Calculated properties

* NiSi(011)/NiSb(10-10) interface: r2SCAN+rVV10 work of separation 2.36 J/m^2, shortest nearest-neighbor distance across the interface 2.30 Å, contact potential difference 0.03 eV
* Cu2ZnSiS4(010)/NaI(110) interface, coincidence cell 2: r2SCAN+rVV10 work of separation 0.446 J/m^2, shortest nearest-neighbor distance across the interface 2.74 Å, interfacial dipole 0.589 eV
* Cu(111) on top of baddeleyite-type HfO2(−111): r2SCAN+rVV10 (remark: this method failed a lab check: a work of adhesion's change between two substrates) work of separation 1.03 J/m^2, adhesion energy W_ad (capped at twice the metal's surface energy) 1.03 J/m^2, angle of contact 116 degrees
* Fd-3m Si(110) on R3m BaTiO3(11-20): r2SCAN+rVV10 work of separation 1.68 J/m^2, shortest nearest-neighbor distance across the interface 1.70 Å, interfacial dipole 1.79 eV
* TbTe(100)/cubic TaN(100) interface, coincidence cell 2: r2SCAN+rVV10 work of separation 1.17 J/m^2, shortest nearest-neighbor distance across the interface 2.29 Å, contact potential difference 0.153 eV
* MgSiAs2(101)/InAs(100) interface: r2SCAN+rVV10 work of separation 1.17 J/m^2, shortest nearest-neighbor distance across the interface 2.45 Å, interfacial dipole 0.108 eV
* Ta3B2(100)/TiO2(110) (P4_2/mnm) interface: r2SCAN+rVV10 (remark: this method failed a lab check: work of separation) work of separation 2.74 J/m^2
* LaZn(100)/AgYTe2(001) interface: r2SCAN+rVV10 (remark: this method failed a lab check: work of separation) work of separation 1.28 J/m^2
* SiGe(110)/CuAlSe2(110) interface: r2SCAN+rVV10 work of separation 1.74 J/m^2, distance between the closest film and substrate atoms 2.31 Å
* NaCl(100)/MgAl2Se4(0001) interface: r2SCAN+rVV10 work of separation 0.172 J/m^2, shortest nearest-neighbor distance across the interface 3.49 Å, interfacial dipole -0.0635 eV
* Cs2Se3(010)/tetragonal BaTiO3(100) interface: r2SCAN+rVV10 work of separation 0.69 J/m^2, shortest nearest-neighbor distance across the interface 2.78 Å, interfacial dipole -2.09 eV
* Rb2CaH4(001)/InP(110) interface: r2SCAN+rVV10 work of separation 0.350 J/m^2, shortest nearest-neighbor distance across the interface 1.79 Å, interfacial dipole -1.61 eV
* BaZnF4(010)/tetragonal BaTiO3(110) interface: r2SCAN+rVV10 work of separation 0.935 J/m^2, shortest nearest-neighbor distance across the interface 2.57 Å, interfacial dipole -0.0546 eV
* Pm-3m YPd3(111) on P63/mmc BN(0001): r2SCAN+rVV10 (remark: this method failed a lab check: work of separation) work of separation 0.54 J/m^2
* TaB(010)/TiO2(100) (P4_2/mnm) interface: r2SCAN+rVV10 (remark: this method failed a lab check: work of separation) work of separation 2.83 J/m^2
* NaHF2(01-12)/BaSnO3(110) interface: r2SCAN+rVV10 work of separation 0.947 J/m^2, shortest nearest-neighbor distance across the interface 2.16 Å, interfacial dipole -1.21 eV